PBEsol+D3(BJ) gives Ba₂BeN₂ (I4/mmm) (uniaxially strained by +0.75% along [100]) (remark: without LO-TO splitting) a highest zone-center phonon of 1209 cm-1.
PBEsol+U predicts that SrNiO₃ (P6₃mc) has a lowest optical phonon at the zone centre (negative if imaginary) of 68.06 cm⁻¹.
r2SCAN predicts that Zr₄CP₂N (P3̄m1) has a volume of 15.5 Å³/atom.
r²SCAN+rVV10 gives C7H6S4 (P21/c) an energy above hull of 159 meV/atom, a cohesive energy of 4.68 eV/atom and a density of 1.72 g/cm³.
r2SCAN gives a crystalline V₃ZrN₄ gate electrode on HfO₂, with 7 interfacial O atoms per nm² (remark: a learned potential made the glass; this method failed its lab check) an effective work function of 5.224 eV.
HSE06 predicts that WMoS4 (Amm2) has an electronic permittivity of 10.6, a refractive index of 3.25, a birefringence of 1.426, a reflectance below the gap of 0.280 and an electronic polarisability of 20.0 Å³ per formula unit.
PET-OMAD-S (machine-learned potential) gives Al₂O₃ (R3̄) a shear modulus (Hill average) of 128.0 GPa, a Young's modulus (Hill average) of 314.8 GPa, an elastic constant C11 of 447.0 GPa, an elastic constant C12 of 120.3 GPa, an elastic constant C13 of 76.46 GPa and an elastic constant C33 of 332.9 GPa. Measurements on Al2O3 (phase not stated) find a shear modulus of 153 GPa (ceramic) and a Young's modulus of 380 GPa (fiber).
r2SCAN gives Ba₃Ag₄As₄ (Immm) a bulk modulus of 57 GPa.
r²SCAN+rVV10 gives FrLi₃Te₂ (C2/m) an electron density of states mass of 0.51 m_e, an effective density of conduction states at 300 K of 9.1e+18 per cm³, a distance to the next conduction band of 0.51 eV, a hole mass of 1.1 m_e, a hole density of states mass of 1.7 m_e and an effective density of valence states at 300 K of 5.5e+19 per cm³.
r2SCAN gives MoSi2-type Ti₂Pd (I4/mmm) a colour CIELAB (L*) of 82, a colour CIELAB (a*) of 0.00, a colour CIELAB (b*) of 3 and a colour CIELAB (C*) of 3.
r2SCAN predicts that Ca8MgPd2 (C2/m) has a formation energy of -0.28 eV/atom.
r²SCAN+rVV10 gives CsLaZnTe₃ (Cmcm) an isochoric specific heat at 298 K of 0.204 J/(g K).
HSE06 predicts that Hg₆ZnSe₃Te₄ (Cm) has a calculated gap between filled and empty levels of 0.000 eV.
r2SCAN predicts that Ta4GaSiC2 (P-6m2) has a states at the Fermi level of 0.32 per eV per atom.
r²SCAN+rVV10 predicts that C₁₅H₁₉AgBrN₃O (P1̄) has a field gradient Vzz (Br) of 17.1 ×10²¹ V/m², a field gradient's asymmetry (Br) of 0.34, a quadrupole coupling size (Br) of 128 MHz and a highest NQR line (Br) of 65.1 MHz.
r2SCAN gives RhPSe (P213) (at 600 K) a cubic forces at classical thermal displacements percent of harmonic of 15, a four phonon percent of heat carrying phonons scattering of 4 and a tunnelling percent of conductivity of 1.
PBEsol predicts that LiRuF₆ (P312) has a bulk modulus of 27 GPa.
r²SCAN+rVV10 gives C₂₆H₃₂Cl₂N₄NiO₂ (P1̄) a bulk over shear modulus of 2.30, a longitudinal sound speed of 3.95 km/s, a transverse sound speed of 2.07 km/s, a mean sound speed of 2.32 km/s, a Debye temperature of 334 K and a minimum lattice thermal conductivity of 1.1 W/(m K).
r²SCAN+DMFT at 600 K with J = 0.1 eV, paramagnetic gives La₄Mo₆O₁₉ (I23) (j: 0.1, double counting: following, bands: r2scan, kelvin: 600) a paramagnet's gap by DMFT of 0.0 eV, a mass enhancement by DMFT of 1.35, an electronic heat capacity coefficient γ by DMFT, per formula unit of 104.2 mJ/(mol K²), a paramagnet's largest lasting local moment along one axis by DMFT of 0.28 μB and a largest instantaneous local moment along one axis by DMFT of 1.51 μB.
r2SCAN gives ordered Sr₀.₅Ca₀.₅NdCo₂ (Pmm2) (remark: 4f moments left out; the magnetic order is undecided) a largest atomic moment of 1.88 μB, a magnetisation of 0.39 T, a size of the spin polarisation at Fermi level of 17 % and a lead of parallel spins over the best other order of 0.0 meV per magnetic atom.
r²SCAN+rVV10 gives ordered Rb₁.₅Li₁.₅Sb (R3̄m) an energy above hull of 42 meV/atom, a cohesive energy of 2.22 eV/atom, a density of 3.03 g/cm³ and a formation energy with spin-orbit coupling of -0.600 eV/atom.
r2SCAN gives YbCuSb (P6₃/mmc) a mean Bader basin volume (Yb) of 17.1 Å³, a mean Bader basin volume (Cu) of 17.7 Å³ and a mean Bader basin volume (Sb) of 32.1 Å³.
r2SCAN gives BeAg₂Br₄ (I4̄2m) a volume of 29.5 Å³/atom.
PBEsol gives Sr₃Ta₂O₈ (R3̄m) (remark: without LO-TO splitting) a highest zone-center phonon of 890 cm-1.